Simulation summary

C6H6Cl2CuN4 (space group P-1) by r2SCAN+rVV10 → electron effective mass m_n* (density of states) 11 mₑ, CB effective density of states at room temperature 9e+20 cm⁻³, energy of the next same-spin conduction band above the lowest conduction band 0.00 eV, energy of the opposite-spin conduction band minimum above the CBM 1.81 eV, effective mass of holes 9.9 mₑ, hole DOS mass m_dh 7.3 mₑ
Sr4Nb2O9 (space group P6_3/m), F replacing O, site 6h at 0.45 0.04 0.25 by r2SCAN with HSE06 band edges → (+/0) thermodynamic transition level above the valence band edge 4.20 eV, (0/-) thermodynamic transition level above the valence band edge 4.61 eV
Sc3Ir4Zn (space group P4/mmm) by DFT-r2SCAN → shear modulus μ 90.2 GPa, modulus of elasticity 234 GPa, Poisson's ratio ν 0.29, volumetric mass density 12.8 g/cc, hydrostatic bulk modulus 190 GPa, A_U 0.06
SrCaBr2 (space group R-3m) by DFT (LDA) → softest optical mode frequency at q = 0 (negative if unstable) -32.52 cm⁻¹
K2ZrI2Cl4 (space group I4/mmm) by r2SCAN+rVV10 → average Bader charge of K 0.88 e, average Bader charge of Zr 2.33 e, average Bader charge of I -0.63 e, average Bader charge of Cl -0.71 e
CrAgAu6 (space group P4/mmm) by DFT-r2SCAN → Cr-site V_zz -0.20 ×10²¹ V/m², Cr-site field-gradient asymmetry parameter 0.00, Cr quadrupolar coupling constant C_Q (absolute value) 0.725 MHz, highest-frequency Cr NQR line 0.362 MHz, Ag-site V_zz 0.29 ×10²¹ V/m², Ag-site field-gradient asymmetry parameter 0.00
Cs3Al2As3 (space group P2_1/m) by r2SCAN+rVV10 → E_f -0.8 eV atom⁻¹
Ag4Au4Ga (space group I4/mmm) by DFT-r2SCAN → average Bader charge of Ag 0.14 e, average Bader charge of Au -0.27 e, average Bader charge of Ga 0.51 e